{"formula": "CsKGe2As2", "sg": "P3m1", "xc": "PET-OMat-S+D3(BJ) (machine-learned potential)", "unit-cell volume [Å³]": 172.3, "number of formula units Z": 1}